First-principles data

r2SCAN gives AgZn<sub>2</sub>GaSe<sub>4</sub> (space group I-42m) (under uniaxial strain of -1.2% in the [110] direction) a lowest optical phonon frequency at Γ (imaginary shown as negative) of 45.62 cm-1.
HSE06 with spin–orbit coupling predicts that holes in ZrGeTe4 (space group Cmc21) has a thermopower at 600 K for a doping level of 1e+18 cm⁻³ of 481 μV/K, a thermopower at 600 K for a doping level of 1e+19 cm⁻³ of 301 μV/K, a thermopower at 600 K for a doping level of 1e+20 cm⁻³ of 151 μV/K and a thermopower at 600 K for a doping level of 1e+21 cm⁻³ of 58 μV/K.
HSE06 predicts that electrons trapped by the film itself in amorphous La<sub>2</sub>Si<sub>2</sub>O<sub>7</sub> (remark: this method missed its lab check; a learned potential made the glass; often inside a band) has a spread (1σ) across sites of the vertical defect level above E<sub>v</sub> for charge -1 to -2 of 0.12 eV.
r2SCAN+rVV10 predicts that TaC (100) with a SiTe<sub>2</sub> (0001) overlayer has a work of separation of 1.00 J m⁻², a shortest distance across the interface of 2.96 angstrom and a work function difference (SiTe<sub>2</sub> minus TaC) of 1.13 eV.
r2SCAN shifted to the HSE06 gap predicts that K<sub>2</sub>Hf(BO<sub>3</sub>)<sub>2</sub> (space group R-3m) has a direct absorption onset at α = 1 μm⁻¹ of 7.01 eV, a calculated optical absorption onset relative to E<sub>g</sub> of 1.17 eV, a direct absorption onset at α = 10 μm⁻¹ of 7.22 eV, a linear absorption coefficient (direct transitions, 589 nm) of 0.00 per μm and a photovoltaic efficiency limit of a 0.5 μm film from direct optical transitions of 0.0 %.
PBEsol+D3(BJ) predicts that Ga<sub>2</sub>AlP<sub>2</sub>As (space group P3m1) ((0001) in-plane biaxial strain of +2.4%) has an E<sub>strained</sub> − E<sub>unstrained</sub> of 13.38 meV per atom and an average in-plane stress (tensile positive) of 4.137 GPa.
r2SCAN gives amorphous titanium silicon lanthanum oxide (Ti<sub>0.52</sub>Si<sub>0.3</sub>La<sub>0.18</sub>O<sub>1.91</sub>) (remark: a learned potential made the glass) a static relative permittivity of 18.097.
HSE06 predicts that KCoO2 (space group P4/nmm) has a calculated direct gap E<sub>g</sub>^dir of 3.25 eV.
DD-r2SCANH with spin-orbit coupling gives AlAsO<sub>4</sub> (space group I-4) a calculated energy band gap of 9.57 eV.
r2SCAN gives Nb<sub>4</sub>C<sub>3</sub>N (space group P2/c) a V<sub>zz</sub> at the N nucleus of 0.25 ×10²¹ V/m², an EFG asymmetry parameter η at the N site of 0.11, an absolute value of eQV_zz/h at the nitrogen nucleus of 0.125 MHz and a highest nuclear quadrupole resonance frequency of nitrogen of 0.097 MHz.
r2SCAN gives CaRuNiGa2 (space group I-4m2) a volume of 17.5 Å³/atom.
r2SCAN gives FeZn<sub>5</sub> (space group Cmmm) a 3d orbital population per Fe atom (occupied states) of 7.0, an E<sub>F</sub>-referenced center of mass of the occupied Fe 3d partial DOS of -2.51 eV, a 3d orbital population per Zn atom (occupied states) of 10 and an E<sub>F</sub>-referenced center of mass of the occupied Zn 3d partial DOS of -7.90 eV.
r2SCAN+rVV10 with HSE06 band edges predicts that Ia-3 Sc2O3(100) on I4/mmm Ca2ZnN2(001) has a valence band step from Ca<sub>2</sub>ZnN<sub>2</sub> to Sc<sub>2</sub>O<sub>3</sub> of -3.41 eV and a conduction band step from Ca<sub>2</sub>ZnN<sub>2</sub> to Sc<sub>2</sub>O<sub>3</sub> of 0.67 eV.
r2SCAN+rVV10 gives Tl<sub>2</sub>Sc<sub>2</sub>Bi<sub>2</sub>S (space group I4/mmm) a volumetric mass density of 7.622 g cm⁻³, a mean nearest-neighbor separation of 2.871 angstrom, an a of 4.877 angstrom, a c lattice constant of 17.38 angstrom and an average Tl-site bond length (5 nearest neighbors) of 3.535 angstrom.
r2SCAN predicts that Ba<sub>2</sub>Ag<sub>4</sub>Ga<sub>3</sub>Ge (space group P-4m2) has a formation energy of -0.29 eV per atom.
r2SCAN+rVV10 gives Na2CeCu2Te4 (space group C2/m, #12) a volume dependence of the magnetic moment, ∂ln m/∂ln V of 5.35 and a bulk modulus of 27.9 GPa.
RPA+ on HSE06's orbitals gives W diffusing interstitially in GaP (neutral charge state) (remark: If the spin changes on the way, to 2 unpaired electrons, the barrier in r2SCAN in the smaller cell could be as low as 2.00 eV; If the spin changes on the way, to 4 unpaired electrons, the barrier in r2SCAN could be as low as 1.76 eV; If the spin changes on the way, to 4 unpaired electrons, the barrier in HSE06 could be as low as 1.84 eV) a migration energy E<sub>m</sub> for 3D transport of 2.38 eV.
r2SCAN+rVV10 gives Hg<sub>3</sub>As<sub>2</sub>Br<sub>2</sub> (space group P-1) a V<sub>zz</sub> at the As nucleus of -12.4 ×10²¹ V/m², an EFG asymmetry parameter η at the As site of 0.68, an absolute value of eQV_zz/h at the arsenic nucleus of 93.1 MHz, a highest nuclear quadrupole resonance frequency of arsenic of 50.0 MHz, a V<sub>zz</sub> at the Br nucleus of 29.4 ×10²¹ V/m² and an EFG asymmetry parameter η at the Br site of 0.09.
r2SCAN+rVV10 gives PdSi (011) with a PtGe (011) overlayer a work of separation of 2.74 J m⁻², a shortest distance across the interface of 2.46 angstrom and a work function difference (PtGe minus PdSi) of 0.05 eV.
r2SCAN predicts that Ta<sub>5</sub>Mn<sub>6</sub>Al (space group Immm) has a calculated electronic band gap E<sub>g</sub> with SOC included of 0.00 eV.
DD-r2SCANH predicts that RhSi4O10 (space group P4/ncc) has a calculated energy band gap of 4.41 eV.
r2SCAN with HSE06 band edges gives interstitial N in Mg<sub>3</sub>N<sub>2</sub> (space group Ia-3) (growth conditions giving the lowest defect formation energy) (remark: further charges may be stable) a defect formation energy of the +1 charge state for E<sub>F</sub> at the valence band edge of 1.62 eV, a defect formation energy of the 0 charge state for E<sub>F</sub> at the valence band edge of 3.46 eV and a defect formation energy of the -1 charge state for E<sub>F</sub> at the valence band edge of 5.78 eV.
r2SCAN+rVV10 predicts that Si (110) with a Pt<sub>5</sub>Se<sub>4</sub> (001) overlayer has a shortest distance across the interface of 2.38 angstrom and an interfacial dipole shift of 0.43 eV.
r2SCAN predicts that Mg<sub>3</sub>IrGa (space group Pmmn) has a hyperbolic window width of 0.00 eV and an average interband dielectric loss factor ε″ over the 800–2500 nm band of 19.